{"compound": "Nd2RuAl3", "space_group": "R-3m", "method": "DFT-PBE", "D_calc [g/cm^3]": 6.38, "E_compound − E_competing phases [meV atom⁻¹]": 33, "Fermi-level density of states [per eV per atom]": 0.84}
{"compound": "3R-zinc thioindate", "measured": "density = 4.38 g/cm³ ((III)a layered polytype)", "method": "DFT-r2SCAN", "D_calc [g/cm^3]": 4.33, "E_compound − E_competing phases [meV atom⁻¹]": 69, "cohesive energy [eV/atom]": 3.34}